First-principles data

r²SCAN predicts that anduoite (RuAs2) has a unit cell volume (Z = 2) of 101.2 Å³.

PET-MAD-S 1.6 (machine-learned potential) gives Cs2SnI6 (Fm-3m, #225) a unit cell volume (36 atoms) of 1617 Å³.

r2SCAN+rVV10 predicts that MgB (P63/mmc, #194) has a unit cell volume of 52.43 Å³ and a number of formula units Z of 2.

r²SCAN gives Li2CdSiS2Se2 (Pm, #6) a unit cell volume of 354.1 Å³, a number of atoms in the cell of 16 and a volume per atom of 22.13 Å³.

WC predicts that MgHg2ZnTe4 (R3m, #160) has a unit cell volume (hexagonal axes, 24 atoms) of 794.4 Å³.

MACE-MPA-0 (machine-learned potential) predicts that ScNiPt4 (Cmmm, #65) has a unit cell volume of 201.8 Å³ and a number of atoms in the cell of 12.

r²SCAN gives SrSnSeS (Cm, #8) a unit cell volume of 455.3 Å³ and a number of formula units Z of 4.

r2SCAN+U gives perovskite NdMnO3 a unit cell volume (20 atoms) of 241.6 Å³ and a volume per atom of 12.08 Å³.

r²SCAN predicts that Na6BiTeF (I4mm) has a unit cell volume of 433.1 Å³, a number of formula units Z of 2 and a volume per atom of 24.06 Å³.

r²SCAN predicts that La2Si (Pnma, #62) has a unit cell volume (12 atoms) of 363.4 Å³.

LDA+U predicts that IrO3 (P6322, #182) has a unit cell volume of 82.04 Å³ and a number of atoms in the cell of 8.

LDA gives BaAgSb (P63/mmc, #194) a unit cell volume (Z = 2) of 176.4 Å³.

HSE gives B7As3Sb4 (R3, #146) a unit cell volume (hexagonal axes) of 668.8 Å³ and a number of atoms in the cell of 42.

MACE-MPA-0 (machine-learned potential) predicts that BaSrHf2O6 (Fm-3m, #225) has a unit cell volume of 581.5 Å³, a number of atoms in the cell of 40 and a volume per atom of 14.54 Å³.

HSE gives B6NP5 (Pmm2) a unit cell volume (Z = 1) of 126.4 Å³.

HSEsol gives monoclinic KLuW2O8 a unit cell volume (Z = 4) of 603.4 Å³.

PET-MAD-S 1.6 (machine-learned potential) predicts that ordered PbSe0.6Te0.4 (C2/m, #12) has a unit cell volume of 635.6 Å³ and a number of atoms in the cell of 20.

rVV10 gives Ga2AsI (Cm, #8) a unit cell volume of 712.6 Å³, a number of formula units Z of 6 and a volume per atom of 29.69 Å³.

rev-vdW-DF2 gives ferroelectric LiNbO3 (R3c, #161) a unit cell volume (hexagonal axes) of 319.5 Å³, a number of formula units Z of 6 and a volume per atom of 10.65 Å³.

r²SCAN gives Ho3HgN (Cmcm) a unit cell volume of 432.0 Å³ and a number of atoms in the cell of 20.

SevenNet-l3i5 (machine-learned potential) gives CsTlRuF6 (F-43m, #216) a unit cell volume (36 atoms) of 724.1 Å³.

GGA-PBEsol gives Li2MgSiS2Te2 (C2, #5) a unit cell volume (Z = 2) of 387.8 Å³.

r²SCAN predicts that URhGa5 (P4/mmm, #123) has a unit cell volume of 126.6 Å³ and a number of formula units Z of 1.

LDA gives HfZr2NbS8 (C2/m) a unit cell volume of 480.1 Å³, a number of atoms in the cell of 24 and a volume per atom of 20.00 Å³.